{"compound": "Ba1 Ca1 Mg1 Te3", "space_group": "Cmcm", "system": "mobile holes (h⁺)", "method": "HSE06 + spin-orbit coupling", "thermopower at 300 K for a doping level of 1e+18 cm⁻³ [uV/K]": 428, "thermopower at 300 K for a doping level of 1e+19 cm⁻³ [uV/K]": 241, "thermopower at 300 K for a doping level of 1e+20 cm⁻³ [uV/K]": 111, "thermopower at 300 K for a doping level of 1e+21 cm⁻³ [uV/K]": 36}
{"compound": "hcp Co", "space_group": "P6_3/mmc", "lab value": "band gap = 0 eV (a metal, no gap)", "method": "HSE06", "remark": "doubtful: it relaxed to a cell whose proportions differ from the given one's by over 8%", "computed VBM–CBM gap [eV]": 0.00}
{"compound": "YScPtPd", "space_group": "F-43m", "method": "MS2", "density of states within about 0.2 eV of the Fermi energy [states/eV per atom]": 0.573, "average vF [10⁵ m/s]": 6.423}
{"compound": "K3SbS4", "space_group": "I-43m", "method": "HSE06", "electronic dielectric constant": 3.68, "refractive index": 1.92, "n_max − n_min": 0.000, "below-bandgap Fresnel reflectance": 0.099, "electronic polarizability [Å³ per formula unit]": 25.3}